Computed values

## ilmenite cobalt titanate
PBE+U results
net moment: 0.00 μB/formula unit

## BaCuB$_{2}$O$_{5}$ (No. 5)
DFT (r2SCAN) results
remark: the magnetic order is undecided
net moment: 1.00 μB/formula unit

## Ni$_{4}$Ir (No. 87)
DFT (r2SCAN) results
net moment: 3.82 μB/formula unit

## Pd$_{2}$AuHg (No. 123)
DFT (r2SCAN) results
net moment: 0.00 μB/formula unit

## thallium antimonide (No. 14)
r²SCAN+rVV10 results
net moment: 0.00 μB/formula unit

## BaMg$_{4}$GeSb$_{2}$ (No. 160)
HSEsol results
net moment: 0.00 μB/formula unit

## Ti$_{6}$GaPb (No. 200)
DFT-PBE results
remark: another spin order may be lower
net moment: 0.54 μB/formula unit

## CuInSn$_{2}$O$_{6}$ (No. 25)
DFT (LDA) results
net moment: 0.25 μB/formula unit